First-principles data

Cl2 Li1 O4 Sb3 (Amm2, #38) / DFT (r2SCAN) / bulk modulus 57 GPa